* orthorhombic TaCr<sub>2</sub>Pt<sub>8</sub> (Immm): r²SCAN energy above the convex hull 92 meV atom⁻¹, cohesion energy 5.93 eV/atom, total DOS at the Fermi energy 0.43 per eV per atom, bare electronic specific heat coefficient γ 11.1 mJ/(mol K²), density 17.59 g cm⁻³, energy of formation including the spin-orbit interaction -0.414 eV/atom
* rhombohedral Cu<sub>2</sub>Au<sub>4</sub>AlSb (R-3m): r²SCAN energy above the convex hull 102 meV atom⁻¹, cohesion energy 3.51 eV/atom, total DOS at the Fermi energy 0.32 per eV per atom, bare electronic specific heat coefficient γ 6.00 mJ/(mol K²), density 12.87 g cm⁻³, energy of formation including the spin-orbit interaction -0.065 eV/atom
* rhombohedral BaIn<sub>2</sub>P<sub>2</sub> (R-3m): PET-OMAD-S (machine-learned potential) standard entropy at 298.15 K 185.10 J/(mol K)
* NbCo4Ga3 (R-3m): r²SCAN energy above the convex hull 44 meV atom⁻¹, cohesion energy 4.45 eV/atom, total DOS at the Fermi energy 0.38 per eV per atom, bare electronic specific heat coefficient γ 7.12 mJ/(mol K²), density 9.03 g cm⁻³